Computed values

Crystal & Space group & Functional & Computed smallest direct gap [eV] \\
\hline
CdZn2In2O6 & R3m, rhombohedral & GGA-PBEsol & 0.402 \\